Simulation summary

DFT-r2SCAN gives the barium strontium tungsten oxide Ba2SrWO6 (No. 148) a zz component of the Ba electric-field-gradient tensor in its principal axis system of 5.54 ×10²¹ V/m², a quadrupole asymmetry parameter for barium of 0.00, a magnitude of the Ba quadrupole coupling constant of 31.6 MHz, a highest-frequency Ba NQR line of 15.8 MHz, a zz component of the Sr electric-field-gradient tensor in its principal axis system of 3.46 ×10²¹ V/m² and a quadrupole asymmetry parameter for strontium of 0.00. r²SCAN+rVV10 predicts that the potassium bismuth tin iodide KBiSnI6 (No. 149) has a zz component of the K electric-field-gradient tensor in its principal axis system of -0.102 ×10²¹ V/m², a quadrupole asymmetry parameter for potassium of 0.00, a magnitude of the K quadrupole coupling constant of 0.149 MHz, a highest-frequency K NQR line of 0.074 MHz, a zz component of the Bi electric-field-gradient tensor in its principal axis system of 0.43 ×10²¹ V/m² and a quadrupole asymmetry parameter for bismuth of 0.00. DFT-r2SCAN gives the lanthanum cobalt ruthenium silicide La2CoRuSi2 (No. 115) a zz component of the La electric-field-gradient tensor in its principal axis system of 1.23 ×10²¹ V/m², a quadrupole asymmetry parameter for lanthanum of 0.20, a magnitude of the La quadrupole coupling constant of 6.14 MHz, a highest-frequency La NQR line of 1.31 MHz, a zz component of the Co electric-field-gradient tensor in its principal axis system of -5.26 ×10²¹ V/m² and a quadrupole asymmetry parameter for cobalt of 0.00. r²SCAN+rVV10 gives Ba2Cu2ZrSe5 (C2/m) a zz component of the Ba electric-field-gradient tensor in its principal axis system of -6.49 ×10²¹ V/m², a quadrupole asymmetry parameter for barium of 0.93, a magnitude of the Ba quadrupole coupling constant of 37.1 MHz, a highest-frequency Ba NQR line of 21.0 MHz, a zz component of the Cu electric-field-gradient tensor in its principal axis system of 1.59 ×10²¹ V/m² and a quadrupole asymmetry parameter for copper of 0.05. DFT-r2SCAN gives the cesium copper oxide CsCu3O2 (No. 164) a zz component of the Cs electric-field-gradient tensor in its principal axis system of 0.51 ×10²¹ V/m², a quadrupole asymmetry parameter for cesium of 0.00, a magnitude of the Cs quadrupole coupling constant of 0.042 MHz, a highest-frequency Cs NQR line of 0.009 MHz, a zz component of the Cu electric-field-gradient tensor in its principal axis system of -7.34 ×10²¹ V/m² and a quadrupole asymmetry parameter for copper of 0.03. DFT-r2SCAN gives Ti5Si3N (P63/mcm) a zz component of the Si electric-field-gradient tensor in its principal axis system of -4.07 ×10²¹ V/m², a quadrupole asymmetry parameter for silicon of 0.99, a zz component of the N electric-field-gradient tensor in its principal axis system of -1.52 ×10²¹ V/m², a quadrupole asymmetry parameter for nitrogen of 0.00, a magnitude of the N quadrupole coupling constant of 0.752 MHz and a highest-frequency N NQR line of 0.564 MHz. DFT-r2SCAN predicts that the thallium strontium chromium oxide Tl2SrCr2O8 (No. 166) has a zz component of the Cr electric-field-gradient tensor in its principal axis system of 0.84 ×10²¹ V/m², a quadrupole asymmetry parameter for chromium of 0.00, a magnitude of the Cr quadrupole coupling constant of 3.04 MHz and a highest-frequency Cr NQR line of 1.52 MHz. DFT-r2SCAN predicts that ZrWMo (Imma) has a zz component of the Zr electric-field-gradient tensor in its principal axis system of 0.64 ×10²¹ V/m², a quadrupole asymmetry parameter for zirconium of 0.97, a magnitude of the Zr quadrupole coupling constant of 2.72 MHz, a highest-frequency Zr NQR line of 0.723 MHz, a zz component of the W electric-field-gradient tensor in its principal axis system of -6.79 ×10²¹ V/m² and a quadrupole asymmetry parameter for tungsten of 0.20. DFT-r2SCAN predicts that FeAuZn intermetallic (No. 129) has a zz component of the Fe electric-field-gradient tensor in its principal axis system of 4.87 ×10²¹ V/m², a quadrupole asymmetry parameter for iron of 0.00, a zz component of the Zn electric-field-gradient tensor in its principal axis system of -1.95 ×10²¹ V/m², a quadrupole asymmetry parameter for zinc of 0.00, a magnitude of the Zn quadrupole coupling constant of 5.75 MHz and a highest-frequency Zn NQR line of 1.73 MHz. DFT-r2SCAN gives NbAl intermetallic (No. 11) a zz component of the Nb electric-field-gradient tensor in its principal axis system of -6.59 ×10²¹ V/m², a quadrupole asymmetry parameter for niobium of 0.96, a magnitude of the Nb quadrupole coupling constant of 51.0 MHz, a highest-frequency Nb NQR line of 7.84 MHz, a zz component of the Al electric-field-gradient tensor in its principal axis system of 1.56 ×10²¹ V/m² and a quadrupole asymmetry parameter for aluminum of 0.96. r²SCAN+rVV10 predicts that the silver technetium iodide Ag2TcI6 (No. 148) has a zz component of the Ag electric-field-gradient tensor in its principal axis system of 1.08 ×10²¹ V/m², a quadrupole asymmetry parameter for silver of 0.06, a zz component of the Tc electric-field-gradient tensor in its principal axis system of 0.30 ×10²¹ V/m², a quadrupole asymmetry parameter for technetium of 0.26, a magnitude of the Tc quadrupole coupling constant of 0.929 MHz and a highest-frequency Tc NQR line of 0.154 MHz. r²SCAN+rVV10 predicts that C8H10N4Se2 (No. 15) has a zz component of the Se electric-field-gradient tensor in its principal axis system of -64.4 ×10²¹ V/m² and a quadrupole asymmetry parameter for selenium of 0.41.